1. K2TlAgCl5 (P4/mmm): r2SCAN+rVV10 cell volume (9 atoms) 262.7 Å³, volume per atom 29.19 Å³
2. VRu2Si (Fm-3m): DFT (LDA) (remark: not the ground state) unit cell volume (Z = 4) 199.4 Å³, volume per atom 12.46 Å³
3. plutonium arsenide (Fm-3m): DFT-PBEsol unit-cell volume 189.4 Å³, number of formula units Z 4
4. Ge2N2O (Imm2): DFT-PBE unit cell volume (10 atoms) 142.5 Å³
5. PrAuAl2 (R-3m): DFT-r2SCAN cell volume V (hexagonal axes, 36 atoms) 736.9 Å³
6. PbCr2O5 (P21/m): DFT-r2SCAN (remark: not the ground state) unit cell volume (Z = 2) 209.9 Å³
7. Ba4CeZr3O12 (Im-3m): DFT-r2SCAN cell volume V (Z = 2) 620.8 Å³
8. Ni2AuSn (P4_2/mmc): DFT-r2SCAN volume of the unit cell (16 atoms) 232.0 Å³
9. HgPdF4 (P4/mbm): DFT-r2SCAN volume of the unit cell 165.5 Å³, number of atoms in the cell 12, volume per atom 13.79 Å³
10. C10H4Cl2N2S (P-1): PET-MAD-S 1.6+D3(BJ) (machine-learned potential) unit cell volume (Z = 2) 482.1 Å³
11. diamond cubic silicon (Fd-3m): DFT-PBE cell volume (8 atoms) 163.5 Å³
12. KBaInSb2 (C2/m): r2SCAN+rVV10 cell volume (Z = 4) 800.2 Å³
13. Ta2S5 (Pm): r2SCAN+rVV10 cell volume (Z = 8) 1104 Å³
14. BaInZnGa2 (F222): WC unit cell volume 463.6 Å³, number of formula units Z 4, volume per atom 23.18 Å³
15. Sc2GeO (P6_3/mmc): DFT (LDA) unit cell volume 113.4 Å³, number of formula units Z 2
16. Li2SrTl3 (P6/mmm): DFT-r2SCAN unit cell volume 155.4 Å³, number of formula units Z 1